Calculated properties

- Sc-Ta-Ir compound ScTa2Ir9 (P4/mmm, #123): r²SCAN electrons per atom (filled shells, Sc 3d) 2.0, band centre from the Fermi level (filled shells, Sc 3d) -2.64 eV, electrons per atom (filled shells, Ta 5d) 3.9, band centre from the Fermi level (filled shells, Ta 5d) -3.67 eV, electrons per atom (filled shells, Ir 5d) 7.9, band centre from the Fermi level (filled shells, Ir 5d) -3.27 eV
- Ti6GeN (R-3m): r²SCAN electrons per atom (filled shells, Ti 3d) 2.9, band centre from the Fermi level (filled shells, Ti 3d) -1.54 eV, electrons per atom (filled shells, Ge 4s) 1.4, band centre from the Fermi level (filled shells, Ge 4s) -9.32 eV, electrons per atom (filled shells, Ge 4p) 3.4, band centre from the Fermi level (filled shells, Ge 4p) -3.15 eV
- Rh-Pd compound RhPd3 (I4/mmm, #139): r²SCAN electrons per atom (filled shells, Rh 4d) 8.1, band centre from the Fermi level (filled shells, Rh 4d) -2.44 eV, electrons per atom (filled shells, Pd 4d) 9.2, band centre from the Fermi level (filled shells, Pd 4d) -2.82 eV
- Pd5Au2Te (I4/mmm): r²SCAN electrons per atom (filled shells, Pd 4d) 9.4, band centre from the Fermi level (filled shells, Pd 4d) -2.57 eV, electrons per atom (filled shells, Au 5d) 9.7, band centre from the Fermi level (filled shells, Au 5d) -4.09 eV, electrons per atom (filled shells, Te 5s) 1.7, band centre from the Fermi level (filled shells, Te 5s) -12.65 eV
- Cm2B4O9 (P-1, #2): r²SCAN electrons per atom (filled shells, O 2p) 4.9, band centre from the valence band top (filled shells, O 2p) -3.61 eV
- La-Ni-Pd-Al compound La2NiPd3Al4 (P-4m2, #115): r²SCAN electrons per atom (filled shells, Pd 4d) 9.3, band centre from the Fermi level (filled shells, Pd 4d) -3.75 eV, electrons per atom (filled shells, Al 3p) 2.1, band centre from the Fermi level (filled shells, Al 3p) -2.64 eV
- Rb3Pm2SmO6 (C2/m): r²SCAN electrons per atom (filled shells, Rb 4p) 5.9, band centre from the valence band top (filled shells, Rb 4p) -9.91 eV, electrons per atom (filled shells, Pm 5d) 1.3, band centre from the valence band top (filled shells, Pm 5d) -1.46 eV, electrons per atom (filled shells, Sm 5d) 1.3, band centre from the valence band top (filled shells, Sm 5d) -1.45 eV
- CrCo4Ga3 (P4/mmm): r²SCAN electrons per atom (filled shells, Cr 3d) 5.1, band centre from the Fermi level (filled shells, Cr 3d) -2.00 eV, electrons per atom (filled shells, Co 3d) 7.9, band centre from the Fermi level (filled shells, Co 3d) -1.90 eV, electrons per atom (filled shells, Ga 4s) 1.1, band centre from the Fermi level (filled shells, Ga 4s) -7.69 eV